Y2NiFeO6 (P21/c)
functional: r²SCAN+U
remark: the magnetic order is undecided
net magnetic moment: 6.0 μB per formula unit

scheelite-type barium tungstate (#88)
functional: r²SCAN+U
magnetic moment: 0.00 μB/formula unit

Sc2PtSi (Fm-3m)
functional: r2SCAN
total spin moment per formula unit: 0.00 μB

trigonal Ca₅NiO₁₅V₄ (#164)
functional: PBE+U
magnetic moment per formula unit: 0.00 μB

rhombohedral SRO (SrRuO₃) (#167)
functional: r2SCAN
total spin moment: 2.0 μB per formula unit

cubic Cl₆CoCs₂ (#225)
functional: PBEsol
net moment per formula unit: 1.00 μB

monoclinic B₄IrNb₄ (#12)
functional: PBE
magnetic moment: 0.00 μB per formula unit

cubic strontium zirconium oxide
functional: HSE06
magnetic moment: 0.00 μB per formula unit

tetragonal GaNi₂Ti₂ (#136)
functional: r2SCAN
net moment: 0.00 μB/formula unit

Zr3Mo2VN6 (P3m1)
functional: PBE
magnetic moment: 0.47 μB/formula unit

trigonal CaIn₈Mg₇S₄Se₁₆ (#156)
functional: HSE06+D3
total spin moment: 0.00 μB/formula unit

rhombohedral B₂O₆RuV (#148)
functional: r2SCAN
magnetic moment: 1.0 μB/formula unit

tetragonal Ba₂Pt₂Zn (#139)
functional: r2SCAN
net moment per formula unit: 0.00 μB

tetragonal MnSb₂Sr (#129)
functional: r2SCAN
net magnetic moment: 0.00 μB per formula unit

cubic CoRuScSi (#216)
functional: r2SCAN
net magnetisation per formula unit: 0.00 μ_B

monoclinic F₆FeY (#12)
functional: r²SCAN+rVV10
remark: other calculations of this phase find no net moment
total spin moment per formula unit: 5.00 μB

monoclinic ClNbS₅W₂ (#6)
functional: HSE06+D3
total spin moment per formula unit: 0.00 μB

RbGeOF (Pna21)
functional: HSE06
total spin moment: 0.00 μB per formula unit

hexagonal Be₄CrTa (#194)
functional: PBE
magnetic moment: 0.00 μB per formula unit

elpasolite CoCs₂F₆K
functional: r²SCAN+U
remark: the magnetic order is undecided
net moment: 4.0 μB/formula unit

orthorhombic SiZr₃ (#62)
functional: r2SCAN
net moment per formula unit: 0.00 μB

NaCa4HO4 (I4/m)
functional: r²SCAN+rVV10
net magnetisation per formula unit: 0.00 μ_B

rosiaite-type NiSb2O6 (P-31m)
functional: LDA
remark: other calculations of this phase find no net moment
magnetic moment per formula unit: 2.00 μB

tetragonal Br₅Rb₂V (#107)
functional: HSEsol
remark: another spin order may be lower
magnetic moment: 2.0 μB/formula unit

cubic Bi₃LiRh (#197)
functional: r²SCAN+D4
magnetic moment: 0.00 μB/formula unit

orthorhombic copper strontium tin selenide (SrCu₂SnSe₄) (#40)
functional: r2SCAN
total magnetic moment: 0.00 μB/formula unit

trigonal AlCuLi (#156)
functional: r2SCAN
magnetic moment per formula unit: 0.00 μB

cubic CoLiSnZr (#216)
functional: PBE
M_tot: 0.00 μB per formula unit

tetragonal LiO₄RhSi (#91)
functional: PBEsol
total magnetic moment: 0.00 μB per formula unit

Fe2P-type GePt₂
functional: r2SCAN
magnetic moment: 0.00 μB per formula unit

orthorhombic O₄TiV (#44)
functional: SCAN
total magnetic moment: 1.00 μB/formula unit

RbEuF3 (R-3c)
functional: r2SCAN
M_tot: 6.99 μB per formula unit